Calculated properties

TaAuAl in I4mm by r²SCAN -> Fermi-level DOS projected onto Ta 5d orbitals (per eV per Ta atom) 1.05, Fermi-level DOS projected onto Au 5d orbitals (per eV per Au atom) 0.14, Fermi-level DOS projected onto Al 3p orbitals (per eV per Al atom) 0.22
Rh2AuAl8 in C2/m by r²SCAN -> Fermi-level DOS projected onto Rh 4d orbitals (per eV per Rh atom) 0.13, Fermi-level DOS projected onto Au 5d orbitals (per eV per Au atom) 0.066, Fermi-level DOS projected onto Al 3p orbitals (per eV per Al atom) 0.15
ordered Hf0.75Zr0.25C in Pm-3m by r²SCAN -> Fermi-level DOS projected onto Hf 5d orbitals (per eV per Hf atom) 0.072, Fermi-level DOS projected onto Zr 4d orbitals (per eV per Zr atom) 0.080, Fermi-level DOS projected onto C 2p orbitals (per eV per C atom) 0.15
Y3PtAg2 in P-3m1 by r²SCAN -> Fermi-level DOS projected onto Y 4d orbitals (per eV per Y atom) 0.60, Fermi-level DOS projected onto Pt 5d orbitals (per eV per Pt atom) 0.13, Fermi-level DOS projected onto Ag 4d orbitals (per eV per Ag atom) 0.052